* ThTe2 (P4/nmm): r2SCAN+D4 net magnetic moment 0.00 μB per formula unit
* AgAsO$_{5}$Th$_{3}$ (P4/nmm): r²SCAN net magnetic moment 0.00 μB/formula unit
* NiGa2Se4 (I-4): r²SCAN (remark: another spin order may be lower) magnetic moment 2.00 μB per formula unit
* C$_{13}$H$_{14}$CuN$_{4}$O$_{2}$S (P$\bar{1}$): r2SCAN+rVV10 magnetic moment 0.00 μB per formula unit
* ThSi (thorium monosilicide) (Cmcm): r²SCAN magnetic moment 0.00 μB/formula unit
* Hf3Pt4Sb4 (P-43m): r²SCAN total magnetic moment 0.00 μB per formula unit
* Zr-Fe-Al-Sn compound Zr$_{3}$FeAl$_{3}$Sn$_{2}$ (P$\bar{6}$2m): r²SCAN total spin moment 0.00 μB per formula unit
* CrIr3 (Pm-3m): TPSS total spin moment 1.20 μB per formula unit
* K$_{7}$Mn$_{7}$O$_{18}$Sb$_{3}$ (P$\bar{1}$): r2SCAN+U total magnetic moment 0.00 μB/formula unit
* S$_{4}$Se$_{2}$TiV$_{2}$ (P$\bar{3}$m1): vdW-DF-cx (remark: another spin order may be lower) total magnetic moment per formula unit 1.72 μB
* rubidium erbium sulfide (RbErS$_{2}$) (P6$_{3}$/mmc): HSE (remark: another spin order may be lower) net moment m per formula unit 3.0 μ_B
* Li2CuNbS4 (I-4): r²SCAN magnetic moment 0.00 μB per formula unit
* NaPtAs (I41md): r²SCAN net moment 0.00 μB/formula unit
* lithium phosphide (Li$_{5}$P) (P$\bar{3}$m1): r²SCAN net moment per formula unit 0.00 μB
* VSe (vanadium monoselenide) (P6$_{3}$/mmc): MS2 (remark: not the ground state) net moment 2.74 μB/formula unit
* EuSi<sub>2</sub>O<sub>2</sub>N<sub>2</sub> (P1): r²SCAN net moment m per formula unit 7.0 μ_B
* Nb3V (Cmcm): r²SCAN total magnetic moment 0.00 μB per formula unit
* rubidium sodium chromium oxide (Rb$_{2}$Na$_{3}$CrO$_{4}$) (Ibam): PBE+U (remark: another spin order may be lower) magnetic moment 3.0 μB/formula unit
* yttrium manganese germanide YMn6Ge6 (P6/mmm, No. 191): r²SCAN (remark: other calculations of this phase find no net moment) net magnetic moment 13.04 μB/formula unit
* Tl2GeS3 (P-1): r²SCAN magnetic moment 0.00 μB per formula unit
* Na2MnGeO4 (Pc): r2SCAN+U total magnetic moment 0.00 μB per formula unit
* As$_{2}$HgO$_{6}$ (P$\bar{3}$1m): r²SCAN magnetic moment 0.00 μB per formula unit
* lithium calcium tungsten fluoride (LiCaWF$_{8}$) (I$\bar{4}$): r2SCAN+U magnetic moment 1.00 μB per formula unit
* vanadium tantalum oxide (VTaO$_{4}$) (Cmc2$_{1}$): GGA-PBE (remark: another spin order may be lower) net moment m per formula unit 2.00 μ_B